Simulation summary

## ordered In<sub>0.8</sub>Al<sub>0.2</sub>Sb (I-4m2, No. 119), +2.25% shear, axes [110] and [001]
PBEsol+D3(BJ) results
frequency of the lowest Γ-point optical mode (negative values denote imaginary frequencies): 32.51 cm^-1